Simulation summary

zinc-blende magnesium sulfide by PBEsol, with the gap widened to HSE06's → optical dielectric constant ε∞ with the gap opened to match HSE06 3.7, static dielectric constant with the band gap corrected to the HSE06 value 6.1